clinopyroxene CaMnGe2O6 by r2SCAN+U -> net magnetic moment 0.0 μB per atom